Simulation summary

Formula  Space group  System  Method  Remark  Configurational energy (R3m ordering taken as zero) [meV atom⁻¹]
orthorhombic Be3ZnTe3S  No. 44  ordered, space group Cm, 42% unlike pairs  DFT (LDA)  doubtful: it includes the strain energy of another functional's geometry  4.946